Q: What does LDA give for CaMg$_{14}$Zr [P-6m2]?
A: The unit-cell volume (Z = 1) is 357.8 Å³.

Q: What does PBE+U give for CsK$_{2}$Mn$_{2}$O$_{4}$ [Fddd]?
A: The unit-cell volume is 1321 Å³ and the number of formula units Z is 8.

Q: What does SOGGA give for Au$_{5}$Ag [P4/mmm]?
A: The unit-cell volume is 99.85 Å³ and the number of atoms in the cell is 6.

Task: estimate the r2SCAN+rVV10 result for In(NH$_{3}$)$_{2}$F$_{3}$ [C2/m].
Answer: unit-cell volume (Z = 2) 220.8 Å³ and volume per atom 9.200 Å³

Task: estimate the r2SCAN+rVV10 result for GaPSe$_{2}$S$_{2}$ [P222].
Answer: unit-cell volume 321.1 Å³ and number of atoms in the cell 12

Q: What does Stillinger-Weber (force field) give for Cd$_{3}$HgTe$_{4}$ [Pm]?
A: The unit-cell volume is 271.3 Å³, the number of atoms in the cell is 8 and the volume per atom is 33.91 Å³.

Q: What does r2SCAN+rVV10 give for ThPt$_{5}$ [P6/mmm]?
A: The unit-cell volume (Z = 1) is 109.4 Å³.

Q: What does PBEsol give for Ru2GeSi [P21]?
A: The unit-cell volume is 107.8 Å³, the number of formula units Z is 2 and the volume per atom is 13.48 Å³.

Task: estimate the r2SCAN result for LaZnNTe [P4/nmm].
Answer: unit-cell volume (Z = 2) 194.3 Å³

Task: estimate the LDA result for TiNi$_{2}$Al [P4/mmm].
Answer: unit-cell volume 48.88 Å³ and number of atoms in the cell 4

Q: What does optB88-vdW give for ScPtC2 [P4/nmm]?
A: The unit-cell volume is 100.4 Å³ and the number of formula units Z is 2.

Task: estimate the B3LYP result for Cs$_{2}$CrO$_{4}$ [Pnma].
Answer: unit-cell volume 642.0 Å³ and number of atoms in the cell 28

Task: estimate the r2SCAN result for cassiterite (SnO$_{2}$).
Answer: unit-cell volume (Z = 2) 72.86 Å³

Q: What does PBEsol give for TiNi$_{2}$Zn [P4/mmm]?
A: The unit-cell volume is 49.34 Å³ and the number of formula units Z is 1.

Task: estimate the r2SCAN result for BeGa$_{2}$Te$_{3}$Se [P1].
Answer: unit-cell volume (Z = 1) 191.0 Å³

Task: estimate the HSE06+D3 result for Al$_{3}$AsSe$_{3}$ [Cm].
Answer: unit-cell volume (14 atoms) 326.3 Å³

Task: estimate the r2SCAN result for Mn$_{3}$Bi$_{2}$S$_{2}$ [I2$_{1}$3].
Answer: unit-cell volume 625.5 Å³, number of atoms in the cell 28 and volume per atom 22.34 Å³

Task: estimate the LDA result for MgCdSe$_{2}$ [I-42d].
Answer: unit-cell volume 419.9 Å³, number of formula units Z 4 and volume per atom 26.25 Å³

Q: What does HSE06 give for Zr$_{2}$AuGa [Cmmm]?
A: The unit-cell volume is 153.4 Å³ and the number of atoms in the cell is 8.

Task: estimate the r2SCAN+D3(BJ)-ATM+SOC result for Rh3P3I5Cl [P31m].
Answer: unit-cell volume (Z = 1) 300.6 Å³

Q: What does r2SCAN+rVV10 give for Sr$_{2}$AuP [R-3m]?
A: The unit-cell volume (hexagonal axes, Z = 3) is 369.4 Å³.

Q: What does PBEsol give for Ba$_{2}$ZrTiO$_{6}$ [P4/mmm]?
A: The unit-cell volume is 136.0 Å³ and the number of formula units Z is 1.

Q: What does PBE+D3 give for Al$_{3}$PAsSb [P3m1]?
A: The unit-cell volume (Z = 1) is 146.1 Å³ and the volume per atom is 24.35 Å³.

Task: estimate the r2SCANh result for VBe$_{16}$Sn$_{7}$Ge$_{8}$As$_{32}$ [P-4].
Answer: unit-cell volume (Z = 1) 1335 Å³